Calculated properties

At the r2SCAN+rVV10 level, La$_{6}$Ge$_{2}$SbTe$_{3}$ (C2/m) shows a C$_{11}$ of 132 GPa, a C$_{12}$ of 18.5 GPa, a C$_{13}$ of 23.9 GPa, a C$_{22}$ of 103 GPa, a C$_{23}$ of 55.3 GPa and a C$_{33}$ of 95.6 GPa. According to HSE06+SOC, p-type carriers in BeP$_{2}$ (P4$_{1}$2$_{1}$2) has a Seebeck coefficient at 600 K and a carrier concentration of 1e+18 cm⁻³ of 633 μV K⁻¹, a Seebeck coefficient at 600 K and a carrier concentration of 1e+19 cm⁻³ of 435 μV K⁻¹, a Seebeck coefficient at 600 K and a carrier concentration of 1e+20 cm⁻³ of 245 μV K⁻¹ and a Seebeck coefficient at 600 K and a carrier concentration of 1e+21 cm⁻³ of 101 μV K⁻¹. At the r2SCAN level, Ti$_{4}$Ga$_{5}$Sn (P4/m) shows a bare conduction-electron plasma energy E$_{p}$ of 3.07 eV, a minimum unscreened ħω_p over polarizations of 2.60 eV, an energy of the lowest plasmon mode of 16.03 eV, a solar absorptivity of the opaque material of 45 %, a VLT (10 nm film) of 23 % and a hyperbolic window width of 0.00 eV. According to the study of a defect (r2SCAN, along one configuration coordinate), Zn on Te's site in alpha-TeO2 (P41212) has a full width at half maximum of the defect emission at 300 K of 0.65 eV and a Huang-Rhys factor of the defect of 19.0. According to r2SCAN, MoGa (P4/nmm) has an average imaginary part of the interband relative permittivity (800–2500 nm) of 15. At the HSE06 level, BiScSeTe$_{2}$ (R$\bar{3}$m) shows an effective mass of electrons of 0.18 m_0. According to r2SCAN, K$_{2}$Na$_{4}$Be$_{2}$O$_{5}$(101) surface (P4$_{2}$/mnm) has a surface energy σ of 0.65 J/m^2. According to r2SCAN+rVV10 and r2SCAN, Mg4Se3S (R3m) has a Fröhlich coupling constant α for electrons of 0.743, a polaron binding energy for electrons of 34 meV, a conduction-band polaron mass of 0.26 m_0 and an average longitudinal optical (LO) phonon energy of 45 meV. According to r2SCAN, CaMnOS (Cmc2$_{1}$) has a density of states effective mass for electrons of 1.8 m_0, an effective density of states at the conduction band edge at 300 K of 5.9e+19 cm⁻³, an energy of the next same-spin conduction band above the lowest conduction band of 0.02 eV, a m$_{h}$ of 3.3 m_0, a valence band DOS mass of 8.4 m_0 and an effective density of states in the valence band at 300 K of 6.1e+20 cm⁻³. According to r2SCAN, DyBO$_{3}$ (R$\bar{3}$c) has a ρ$_{calc}$ of 6.20 g/cm³ and a formation energy with respect to competing phases of 44 meV atom⁻¹. When DyBO3 (L-DyBO3 (vaterite-type, L-YBO3 structure)) is measured, the density is 6.68 g/cm³. According to HSE06, Rb$_{2}$NbBr$_{6}$ (I4/mmm) has a maximum absolute site-projected moment within Nb spheres of 0.69 μ_B. According to r2SCAN, otavite (CdCO3) (R-3c) (at 600 K) has a cubic anharmonic force as a percentage of the harmonic force at classical thermal displacements of 19, a percentage contribution of four-phonon processes to the scattering of heat-carrying phonons of 28 and a percentage of lattice thermal conductivity from wave-like tunnelling of 20.